Computed values

Q: What does r2SCAN meta-GGA give for Ag2BeGeO4 in I-4 (remark: signs depend on the cell's orientation)?
A: The piezoelectric stress coefficient e14 is 0.28 C/m2, the piezoelectric stress coefficient e15 is 0.10 C/m2, the piezoelectric stress coefficient e31 is 0.31 C/m2 and the piezoelectric stress coefficient e36 is 0.08 C/m2.

Task: estimate the r2SCAN meta-GGA result for BiRhS in P213 (remark: signs depend on the cell's orientation).
Answer: piezoelectric stress coefficient e14 -0.17 C/m2

Q: What does r2SCAN+U and HSE06 give for LiV2O5 in Pmn21 (remark: signs depend on the cell's orientation)?
A: The piezoelectric stress coefficient e15 is -0.56 C/m2, the piezoelectric stress coefficient e24 is -0.13 C/m2, the piezoelectric stress coefficient e31 is -0.26 C/m2, the piezoelectric stress coefficient e32 is -0.29 C/m2 and the piezoelectric stress coefficient e33 is -0.94 C/m2.

Q: What does r2SCAN meta-GGA give for LaCuZnAs2 in P3m1 (remark: signs depend on the cell's orientation)?
A: The piezoelectric stress coefficient e15 is 0.48 C/m2, the piezoelectric stress coefficient e22 is -0.09 C/m2, the piezoelectric stress coefficient e31 is -0.16 C/m2 and the piezoelectric stress coefficient e33 is 0.03 C/m2.

Task: estimate the r2SCAN meta-GGA result for zinc blende boron nitride (remark: signs depend on the cell's orientation).
Answer: piezoelectric stress coefficient e14 -0.97 C/m2

Task: estimate the r2SCAN meta-GGA result for KH4C2PO6 in P21 (remark: signs depend on the cell's orientation).
Answer: piezoelectric stress coefficient e34 0.12 C/m2 and piezoelectric stress coefficient e36 -0.04 C/m2

Task: estimate the r2SCAN and HSE06 result for La3Gd5O12 in I212121 (remark: signs depend on the cell's orientation).
Answer: piezoelectric stress coefficient e14 -0.02 C/m2, piezoelectric stress coefficient e25 0.00 C/m2 and piezoelectric stress coefficient e36 -0.02 C/m2

Task: estimate the r2SCAN+rVV10 and r2SCAN result for MgCdSe2 in R3m (remark: signs depend on the cell's orientation).
Answer: piezoelectric stress coefficient e15 0.12 C/m2, piezoelectric stress coefficient e22 0.19 C/m2, piezoelectric stress coefficient e31 0.13 C/m2 and piezoelectric stress coefficient e33 -0.29 C/m2

Q: What does r2SCAN meta-GGA give for Sr2InGaS5 in Cmc21 (remark: signs depend on the cell's orientation)?
A: The piezoelectric stress coefficient e15 is 0.08 C/m2, the piezoelectric stress coefficient e24 is 0.10 C/m2, the piezoelectric stress coefficient e31 is -0.04 C/m2, the piezoelectric stress coefficient e32 is 0.55 C/m2 and the piezoelectric stress coefficient e33 is 0.02 C/m2.

Task: estimate the r2SCAN+rVV10 and r2SCAN result for BaV2F12 in C2 (remark: signs depend on the cell's orientation).
Answer: piezoelectric stress coefficient e14 0.02 C/m2, piezoelectric stress coefficient e16 0.01 C/m2, piezoelectric stress coefficient e21 0.01 C/m2, piezoelectric stress coefficient e22 0.03 C/m2, piezoelectric stress coefficient e23 0.01 C/m2 and piezoelectric stress coefficient e25 -0.03 C/m2

Task: estimate the r2SCAN+rVV10 and r2SCAN result for MgHg4S5 in I-4m2 (remark: signs depend on the cell's orientation).
Answer: piezoelectric stress coefficient e15 -0.66 C/m2 and piezoelectric stress coefficient e31 -0.58 C/m2

Q: What does r2SCAN+rVV10 and r2SCAN give for Ga4SnSe7 in Pc (remark: signs depend on the cell's orientation)?
A: The piezoelectric stress coefficient e11 is 0.04 C/m2, the piezoelectric stress coefficient e12 is 0.02 C/m2, the piezoelectric stress coefficient e13 is 0.06 C/m2, the piezoelectric stress coefficient e15 is -0.02 C/m2, the piezoelectric stress coefficient e24 is -0.01 C/m2 and the piezoelectric stress coefficient e26 is 0.08 C/m2.

Q: What does r2SCAN meta-GGA give for MgTiNi2Bi2 in I-42d (remark: signs depend on the cell's orientation)?
A: The piezoelectric stress coefficient e14 is -0.29 C/m2 and the piezoelectric stress coefficient e36 is -0.26 C/m2.

Q: What does r2SCAN meta-GGA give for V2WO8 in Cm (remark: signs depend on the cell's orientation)?
A: The piezoelectric stress coefficient e11 is 0.04 C/m2, the piezoelectric stress coefficient e12 is -0.14 C/m2, the piezoelectric stress coefficient e13 is -0.05 C/m2, the piezoelectric stress coefficient e15 is -0.26 C/m2, the piezoelectric stress coefficient e24 is -2.34 C/m2 and the piezoelectric stress coefficient e26 is -0.02 C/m2.

Q: What does r2SCAN meta-GGA give for Sr2MoO5 in P1 (remark: signs depend on the cell's orientation)?
A: The piezoelectric stress coefficient e31 is 0.00 C/m2, the piezoelectric stress coefficient e32 is 0.00 C/m2, the piezoelectric stress coefficient e33 is 0.00 C/m2, the piezoelectric stress coefficient e34 is 0.00 C/m2, the piezoelectric stress coefficient e35 is 0.01 C/m2 and the piezoelectric stress coefficient e36 is 0.03 C/m2.

Q: What does r2SCAN+rVV10 and r2SCAN give for BiIn3S4 in Cc (remark: signs depend on the cell's orientation)?
A: The piezoelectric stress coefficient e31 is -0.17 C/m2, the piezoelectric stress coefficient e32 is -0.45 C/m2, the piezoelectric stress coefficient e33 is -0.67 C/m2 and the piezoelectric stress coefficient e35 is -0.03 C/m2.